Computed values

Compound, Space group, Method, Result
C6H12N2PdS4, P-1, r2SCAN+rVV10, average electron effective mass 4.71 m_e
Cs3Mo2O6F3, "P63/mmc, hexagonal", r2SCAN, √⟨u_c²⟩ of Cs at 298 K 0.162 angstrom; square root of the mean-square displacement (MSD) of Cs along an axis normal to c at 298 K 0.139 angstrom; √⟨u_c²⟩ of Mo at 298 K 0.110 angstrom; square root of the mean-square displacement (MSD) of Mo along an axis normal to c at 298 K 0.119 angstrom; √⟨u_c²⟩ of O at 298 K 0.144 angstrom; square root of the mean-square displacement (MSD) of O along an axis normal to c at 298 K 0.151 angstrom
MoZn3, "Cmmm, orthorhombic", r2SCAN, volume per atom 14 Å^3/atom
Cs2PaI5Cl, "I4mm, tetragonal", r2SCAN+rVV10, distance to the convex hull 10 meV/atom; cohesive energy (E_coh) 3.55 eV/atom; calculated density 4.82 g/cm^3; energy of formation including the spin-orbit interaction -1.646 eV/atom